Simulation summary

Formula & Symmetry & Case & Theory & Result \\
\hline
Lu$_{6}$MoO$_{12}$ & No. 148 & on the lattice of Sc6MoO12 & MS-B86bl & computed E$_{g}$ 1.94 eV \\
MnFe$_{2}$Co$_{3}$ & No. 123 & - & DFT (r2SCAN) & color coordinate L* 78; a* (CIELAB colour) 1; CIELAB b* 1; colour coordinate C* (CIELAB) 1 \\
Ir3RuO8 & R-3 & - & DFT (r2SCAN) & formation energy -0.94 eV atom⁻¹ \\
Ga3B2P2Sb3 & I-4m2 & - & DFT (r2SCAN) & average volume per atom 21.0 A^3/atom \\